crystal, symmetry, theory, result
In₂SrTe₂Se₂, "Cccm, #66", r²SCAN+rVV10, "band centre from the valence band top (filled shells, Te 5p) -1.70 eV; electrons per atom (filled shells, Se 4p) 4.7; band centre from the valence band top (filled shells, Se 4p) -1.84 eV"
K2SrThSe4, P2/m, r²SCAN+rVV10, "band centre from the valence band top (filled shells, Se 4p) -1.20 eV"
ThBaAs₂, "R-3m, #166", r²SCAN+rVV10, "band centre from the valence band top (filled shells, As 4s) -9.25 eV; electrons per atom (filled shells, As 4p) 4.2; band centre from the valence band top (filled shells, As 4p) -1.30 eV"
InCdBiBr₆, "P-31c, #163", r²SCAN+rVV10, "band centre from the valence band top (filled shells, In 5s) -2.28 eV; electrons per atom (filled shells, In 5p) 0.8; electrons per atom (filled shells, Br 4p) 5.4; band centre from the valence band top (filled shells, Br 4p) -2.56 eV"
AgTl₃Na₂Br₆, "C2/m, #12", r²SCAN+rVV10, "band centre from the valence band top (filled shells, Br 4p) -2.21 eV"
CrTlGe₂Cl₈, "P-3, #147", r²SCAN+U+rVV10, "band centre from the valence band top (filled shells, Ge 4s) -5.54 eV; electrons per atom (filled shells, Ge 4p) 1.5; electrons per atom (filled shells, Cl 3p) 5.4; band centre from the valence band top (filled shells, Cl 3p) -2.48 eV"
C9H27Ge4, R-3, r²SCAN+rVV10, "band centre from the valence band top (filled shells, H 1s) -4.83 eV"
Tl₂SeHCl, "P2₁/m, #11", r²SCAN+rVV10, "band centre from the valence band top (filled shells, Se 4p) -2.26 eV; electrons per atom (filled shells, Cl 3p) 5.4; band centre from the valence band top (filled shells, Cl 3p) -2.66 eV"
Y2GeBr2, P-3m1, r²SCAN+rVV10, "band centre from the valence band top (filled shells, Br 4p) -4.41 eV"
CsGeI₂Br, "Cm, #8", r²SCAN+rVV10, "band centre from the valence band top (filled shells, I 5p) -2.67 eV; electrons per atom (filled shells, Br 4p) 5.4; band centre from the valence band top (filled shells, Br 4p) -3.27 eV"
CsBi₄Te₆ (cesium bismuth telluride), "C2/m, #12", r²SCAN+rVV10, "band centre from the valence band top (filled shells, Te 5s) -10.84 eV; electrons per atom (filled shells, Te 5p) 4.4; band centre from the valence band top (filled shells, Te 5p) -2.33 eV"
CsYSeS, P-3m1, r²SCAN+rVV10, "band centre from the valence band top (filled shells, S 3p) -1.83 eV"